Calculated properties

formula	symmetry	method	remark	result
Tl2PdCl6	Fm-3m	r²SCAN	-	conventional cell volume (36 atoms) 946.1 Å³; volume per atom 26.28 Å³
RuFe$_{2}$Pd	P4/mmm	PBE	not the ground state	conventional cell volume 54.75 Å³; number of formula units Z 1; volume per atom 13.69 Å³